PBE gives BiVSe4 (space group Cm) a volume of the unit cell of 316.3 Å³ and a number of atoms in the cell of 12. SevenNet-l3i5 (machine-learned potential) predicts that Ta4NbAu (space group No. 38) has a volume of the unit cell (12 atoms) of 219.1 Å³.